Computed values

Calculations on Pd<sub>4</sub>AgAl intermetallic [#123] with r2SCAN yield a free-carrier plasma energy without interband screening of 6.39 eV, a minimum unscreened plasma energy over polarizations of 6.08 eV, a −Re(ε)/Im(ε) at a wavelength of 633 nm of 0.38, an opaque-surface solar absorptance α<sub>sol</sub> of 34 %, a fraction of daylight transmitted by a 10-nm-thick film of 31 % and a width of the hyperbolic region of 0.00 eV.
With r2SCAN, we obtain for La4Y3 [I4/mmm] a free-carrier plasma energy without interband screening of 3.08 eV, a minimum unscreened plasma energy over polarizations of 1.67 eV, an energy of the lowest plasmon mode of 10.61 eV, a −Re(ε)/Im(ε) at a wavelength of 633 nm of 0.26, an opaque-surface solar absorptance α<sub>sol</sub> of 38 % and a fraction of daylight transmitted by a 10-nm-thick film of 22 %.
With r2SCAN, we obtain for ErZnGa [P63mc] a free-carrier plasma energy without interband screening of 2.63 eV, a minimum unscreened plasma energy over polarizations of 1.62 eV, an energy of the lowest plasmon mode of 14.21 eV, a −Re(ε)/Im(ε) at a wavelength of 633 nm of 0.31, an opaque-surface solar absorptance α<sub>sol</sub> of 44 % and a fraction of daylight transmitted by a 10-nm-thick film of 24 %.
Calculations on MnPdCu<sub>2</sub> intermetallic [#123] with r2SCAN yield a free-carrier plasma energy without interband screening of 5.56 eV, a minimum unscreened plasma energy over polarizations of 5.45 eV, a −Re(ε)/Im(ε) at a wavelength of 633 nm of 0.09, an opaque-surface solar absorptance α<sub>sol</sub> of 36 %, a fraction of daylight transmitted by a 10-nm-thick film of 19 % and a width of the hyperbolic region of 0.00 eV.